Computed values

| compound | system | functional | remark | defect magnetic moment μ in the q = +1 state [μB] |
|---|---|---|---|---|
| m-HfO2 | barium-zirconium pair (Ba(Hf)–Zr(Hf)) | HSE06 | the host may rearrange around Ba_Hf–Zr_Hf(+1); a lower state of Ba_Hf–Zr_Hf(+1) may be missing | 1 |